{"compound": "Ag₅Cu intermetallic", "space_group": "P3̄m1", "method": "DFT (r2SCAN)", "volume of the conventional unit cell (Z = 1) [Å³]": 98.36}
{"compound": "MoPt2-type VPt2", "space_group": "Immm", "method": "PET-OMat (a learned potential that was trained on PBE), at its own relaxed structure and not DFT's", "volume of the conventional unit cell [Å³]": 88.20, "number of formula units Z": 2}
{"compound": "W₂Ru₅Co intermetallic", "space_group": "Amm2", "method": "OFR2", "volume of the conventional unit cell [Å³]": 216.6, "number of atoms in the cell": 16}
{"compound": "zinc-blende GaSb", "method": "WC", "volume of the conventional unit cell (Z = 4) [Å³]": 233.6}